At the PET-MAD-S 1.6 (machine-learned potential) level, Mo4Rh5Zn (space group P4/mmm) shows a cell volume of 143.0 Å³, a number of formula units Z of 1 and a volume per atom of 14.30 Å³. At the r2SCAN meta-GGA level, intermetallic CaAu3Al7 (space group R-3c) shows a conventional cell volume (hexagonal axes) of 1191 Å³ and a number of formula units Z of 6. At the r2SCAN meta-GGA level, K2Pd3P2 (potassium palladium phosphide) (space group P2_1/c) shows a volume of the conventional unit cell of 310.9 Å³ and a number of atoms in the cell of 14. At the PET-OMat-S (machine-learned potential) level, intermetallic Fe3Co2Ni (space group P4/mmm) shows a unit cell volume (Z = 1) of 68.71 Å³. At the SevenNet-0 (machine-learned potential) level, Lu2InF7 (lutetium indium fluoride) (space group Cmmm) shows a volume of the conventional unit cell (Z = 2) of 332.8 Å³. According to r2SCAN meta-GGA, LiBaP (space group P63/mmc) has a conventional cell volume of 154.1 Å³ and a number of formula units Z of 2. According to r2SCAN meta-GGA, BeZnTe2 (beryllium zinc telluride) (space group P-4m2) has a unit cell volume of 102.2 Å³ and a number of atoms in the cell of 4. At the r2SCAN meta-GGA level, intermetallic Hf4CoPd (space group P4/mmm) shows a unit cell volume (6 atoms) of 111.5 Å³.